First-principles data

When CuIr₂O₅ in Pmma, No. 51 is calculated with DFT (r2SCAN), the unit cell volume is 175.8 Å³, the number of formula units Z is 2 and the volume per atom is 10.99 Å³.